SbOF [No. 19]; r2SCAN+D4; net moment m per formula unit 0.00 μB
monoclinic CuF₂ [No. 14]; rev-vdW-DF2 (remark: in its own antiferromagnetic order); magnetic moment 0.00 μB/formula unit
ZnAu₆Ti [No. 123]; r2SCAN meta-GGA (remark: doubtful: it relaxed to a cell whose proportions differ from the given one's by over 8%; another spin order may be lower); magnetic moment 1.75 μB per formula unit
WNb₂TiSe₈ [No. 25]; r2SCAN+D3(BJ) (remark: doubtful; another spin order may be lower); net magnetic moment 1.54 μB per formula unit
VRb₂Se₅ [No. 5]; HSE06 hybrid DFT (remark: not the ground state); total magnetic moment 1.00 μB per formula unit
ZrCl₄ [No. 139]; r2SCAN+rVV10; net magnetic moment 0.00 μB per formula unit
Al₂NiCo [No. 123]; DFT (PBE); total spin moment per formula unit 0.53 μB
HfMgRb₂O₄ [No. 58]; r2SCAN meta-GGA; total spin moment 0.00 μB/formula unit
Yb₂La₂Te₅ [No. 63]; r2SCAN meta-GGA; total magnetic moment 0.00 μB per formula unit
GeAs4Te7 [P-3m1]; r2SCAN+rVV10; net magnetic moment 0.00 μB per formula unit
MnBa₂N₃ [No. 2]; r2SCAN meta-GGA; magnetic moment per formula unit 0.00 μB
TlOCl [No. 59]; r2SCAN+rVV10; total magnetic moment 0.00 μB per formula unit